Calculated properties

## rock-salt CdSe
SevenNet-l3i5 (machine-learned potential) results
volume of the conventional unit cell: 190.0 Å³
number of atoms in the cell: 8

## Bi2Te2O [C2/m]
SCAN+rVV10 results
unit cell volume (10 atoms): 275.6 Å³

## Fe2RuCo5Ni2 [Cm]
MACE-MPA-0 (machine-learned potential) results
unit-cell volume: 229.6 Å³
number of formula units Z: 2

## Mg2Cu3As [R-3m, #166]
HSE06 hybrid DFT results
unit-cell volume (hexagonal axes, 18 atoms): 274.3 Å³

## V3W2Mo3 [Immm, #71]
r2SCAN meta-GGA results
unit cell volume (16 atoms): 236.2 Å³
volume per atom: 14.76 Å³

## B2 MgAg
DFT (PBE) results
unit cell volume: 37.10 Å³
number of formula units Z: 1

## HgCd4S5 [R3m]
HSE06 hybrid DFT results
unit cell volume (hexagonal axes, 30 atoms): 767.4 Å³

## CaGdSeS [P4mm, #99]
r2SCAN meta-GGA results
remark: not the ground state
cell volume: 189.8 Å³
number of atoms in the cell: 8